Q: What does r2SCAN with HSE06 band edges give for N replacing O (N_O) in magnesium metasilicate (Pbca) (growth environment most conducive to this defect, lattice site 8c (0.17, 0.2, 0.72)) (remark: further charges may be stable)?
A: The formation energy with Fermi level at valence band top (charge 0) is 2.26 eV and the formation energy with Fermi level at valence band top (charge -1) is 5.08 eV.

Q: What does r2SCAN meta-GGA give for Hf3NbAl2C2 (P3m1)?
A: The mean Bader basin volume (Hf) is 14.0 Å³, the mean Bader basin volume (Nb) is 15.4 Å³, the mean Bader basin volume (Al) is 22.3 Å³ and the mean Bader basin volume (C) is 12.9 Å³.

Task: estimate the r2SCAN meta-GGA result for ZnSn(SO4)2 (R-3).
Answer: bulk over shear modulus 2.13, longitudinal sound speed 5.11 km/s, transverse sound speed 2.75 km/s, mean sound speed 3.07 km/s, Debye temperature 401 K and minimum lattice thermal conductivity 1.1 W/(m K)

Task: estimate the mTASK result for Br5CuLi4 (R3m).
Answer: mean electron effective mass 0.48 electron masses

Task: estimate the HSE06 hybrid DFT result for CrFeO6Y2 (P21/c).
Answer: theoretical least direct gap 3.15 eV

Q: What does r2SCAN+U give for NdCuO3 (R-3c)?
A: The bulk modulus is 182 GPa.

Task: estimate the r2SCAN+U result for Cl6Cu2Mn (P21/c).
Answer: mean Bader charge (Cu) 1.03 e, mean Bader charge (Mn) 1.46 e and mean Bader charge (Cl) -0.58 e

Task: estimate the r2SCAN+rVV10 result for STeTi (R-3m).
Answer: formation energy -1.18 eV per atom

Q: What does r2SCAN meta-GGA give for AlGa2Ni3 (P-3m1)?
A: The lattice constant a is 4.063 Å, the lattice constant c is 4.972 Å, the density is 8.000 g/cm³ and the mean distance to the nearest neighbour is 2.476 Å.

Task: estimate the r2SCAN meta-GGA result for Fe2Ni2Pd (P4/mbm).
Answer: density of states within about 0.2 eV of the Fermi level 0.501 states/eV per atom, spin polarisation near the Fermi level -47.54 % and largest spin moment on one atom 3.139 μB

Q: What does r2SCAN meta-GGA give for CuHfRhZr (Amm2)?
A: The formation energy is -0.52 eV per atom.

Q: What does r2SCAN+rVV10 give for GaGeTe (R-3m)?
A: The distance to the next valence band is 0.67 eV.

Q: What does r2SCAN meta-GGA give for Al4Ge2Y3 (P-62m)?
A: The bulk modulus is 84 GPa.

Q: What does r2SCAN meta-GGA give for V3RuRh4 (Amm2)?
A: The volume is 13.5 Å³ per atom.

Task: estimate the r2SCAN meta-GGA result for CaIrGa4 (Pmma).
Answer: nearest neighbours (Ir–Ga) 2.38 Å and nearest neighbours (Ca–Ir) 2.96 Å

Q: What does r2SCAN+rVV10 give for a-Si–K–B–O (24.2 at.% Si, 11.1 at.% K, 4.4 at.% B and 60.4 at.% O) (remark: a learned potential made the glass)?
A: The density is 2.214 g/cm³, the Young's modulus is 35.326 GPa, the mean coordination of the cations is 4.600, the mean bond length is 2.091 Å and the formation energy is -2.802 eV/atom.

Q: What does r2SCAN meta-GGA give for InSc2Ti (Cmcm)?
A: The formation energy is -0.33 eV per atom.

Q: What does r2SCAN+U give for F4FeZn (100) (Cmmm) (terminated by F over ZnFeF2, from the bulk band edges)?
A: The surface electron affinity is 4.34 eV.

Task: estimate the r2SCAN meta-GGA result for Ag3Al4 (R-3m).
Answer: shear modulus 40 GPa and Young's modulus 105 GPa

Q: What does r2SCAN meta-GGA give for europium(II) metaborate (P21/c)?
A: The formation energy is -2.88 eV per atom.

Q: What does r2SCAN meta-GGA give for MnSi3Ta4 (I4/mcm)?
A: The shear modulus is 110 GPa, the Young's modulus is 280 GPa, the Poisson ratio is 0.27, the density is 11.9 g/cm³, the hydrostatic bulk modulus is 203 GPa and the universal anisotropy index is 0.42.

Task: estimate the r2SCAN+rVV10 result for KRhTe2 (R-3m).
Answer: formation energy -0.73 eV per atom

Q: What does r2SCAN meta-GGA give for BaLaSi2Zn2 (P-3m1)?
A: The mean Bader charge (Ba) is 1.23 e, the mean Bader charge (La) is 1.50 e, the mean Bader charge (Zn) is -0.29 e and the mean Bader charge (Si) is -1.08 e.

Task: estimate the r2SCAN + spin-orbit coupling result for electron transport in Ba3Mo2O9 (R-3c) (remark: The electrons are so heavy that they may hop rather than move in bands, which the calculation assumes).
Answer: highest power factor over relaxation time (300 K) 8.2 ×10¹⁰ W/(m K² s), highest power factor over relaxation time (600 K) 7.7 ×10¹⁰ W/(m K² s) and highest power factor over relaxation time (900 K) 7.9 ×10¹⁰ W/(m K² s)